When CuAu2Te4 in C2/m, monoclinic is calculated with DFT-r2SCAN, the Drude plasma frequency is 6.09 eV, the r.m.s. Fermi speed is 8.69 ×10⁵ m/s, the λ × ρ_0 is 12.2 ×10⁻¹⁶ Ω m², the minimum plasma frequency is 5.65 eV, the maximum plasma frequency is 6.56 eV and the product of resistivity and electron mean free path along the most favourable axis is 10.6 ×10⁻¹⁶ Ω m².
We ran DFT-r2SCAN on HfZn2In in P4/mmm and found that its Drude plasma frequency is 5.17 eV, its r.m.s. Fermi speed is 7.73 ×10⁵ m/s, its λ × ρ_0 is 15.5 ×10⁻¹⁶ Ω m², its minimum plasma frequency is 5.01 eV, its maximum plasma frequency is 5.47 eV and its product of resistivity and electron mean free path along the most favourable axis is 13.2 ×10⁻¹⁶ Ω m².